DFT results

formula & space group & theory & result \\
\hline
AsGa2Al3N6 & Cm & MACE-MPA-0 (machine-learned potential) & unit cell volume 284.3 Å³; number of atoms in the cell 24 \\
Cs2AuInBr6 & Fm-3m & PET-OMat-S (machine-learned potential) & conventional cell volume 1401 Å³; number of formula units Z 4; volume per atom 35.04 Å³ \\
MgCd2Te3 & P3m1 & DFT (LDA) & unit cell volume 194.6 Å³; number of atoms in the cell 6; volume per atom 32.43 Å³ \\
LaCa$_2$N$_2$ & C2/m & PET-OMat-S (machine-learned potential) & unit cell volume 224.9 Å³; number of formula units Z 2 \\
Sn$_3$Nb$_{10}$Ta$_2$As & Pmmm & DFT-r2SCAN & volume of the unit cell (16 atoms) 291.2 Å³ \\
SrCaZr2N4 & Imma & DFT-PBEsol & volume of the unit cell 435.1 Å³; number of atoms in the cell 32; volume per atom 13.60 Å³ \\
CoTlKO$_2$ & C2/c & PBE+U & conventional cell volume (Z = 4) 516.2 Å³ \\
cubic perovskite barium zirconate & - & SevenNet-0+D3(BJ) (machine-learned potential) & conventional cell volume (5 atoms) 75.78 Å³; volume per atom 15.16 Å³ \\
Ni$_9$ZnO$_{10}$ & P-1 & r2SCAN+U & unit cell volume (Z = 1) 184.2 Å³ \\
InPd$_3$ & Pm-3m & DFT (LDA) & unit-cell volume 60.78 Å³; number of formula units Z 1; volume per atom 15.19 Å³ \\
PbCuHfO4 & I4mm & AM05 & volume of the unit cell 181.6 Å³; number of formula units Z 2 \\
CuYP$_2$ & I-4m2 & PET-OMat-S (machine-learned potential) & cell volume (8 atoms) 142.0 Å³ \\